Calculated properties

- MoAl3B8 (space group Cmmm): r²SCAN 58.4 nm reflectivity calculated with time-dependent DFT 42.1 %, 30.4 nm reflectivity calculated with time-dependent DFT 0.71 %, absorption length at 58.4 nm (TDDFT) 9.2 nm, absorption length at 30.4 nm (TDDFT) 33.2 nm
- anticotunnite Li2S: r²SCAN 58.4 nm reflectivity calculated with time-dependent DFT 4.6 %, 30.4 nm reflectivity calculated with time-dependent DFT 0.10 %, absorption length at 58.4 nm (TDDFT) 33.3 nm, absorption length at 30.4 nm (TDDFT) 686.9 nm, 1/e absorption depth at 30.4 nm normalised to that at 58.4 nm 20.6
- Cs2LiAlBr6 (space group Fm-3m, No. 225): LDA 58.4 nm reflectivity calculated with time-dependent DFT 8.1 %, 30.4 nm reflectivity calculated with time-dependent DFT 0.40 %, absorption length at 58.4 nm (TDDFT) 15.5 nm, absorption length at 30.4 nm (TDDFT) 114.6 nm, 1/e absorption depth at 30.4 nm normalised to that at 58.4 nm 7.4
- Li2MgGeS4 (space group Pmn2_1, No. 31): r²SCAN 58.4 nm reflectivity calculated with time-dependent DFT 5.1 %, 30.4 nm reflectivity calculated with time-dependent DFT 0.12 %, absorption length at 58.4 nm (TDDFT) 28.6 nm, absorption length at 30.4 nm (TDDFT) 263.7 nm, 1/e absorption depth at 30.4 nm normalised to that at 58.4 nm 9.2
- Cs2MgMnCl6 (space group Fm-3m): LDA 58.4 nm reflectivity calculated with time-dependent DFT 13.9 %, 30.4 nm reflectivity calculated with time-dependent DFT 0.35 %, absorption length at 58.4 nm (TDDFT) 10.2 nm, absorption length at 30.4 nm (TDDFT) 141.9 nm, 1/e absorption depth at 30.4 nm normalised to that at 58.4 nm 13.9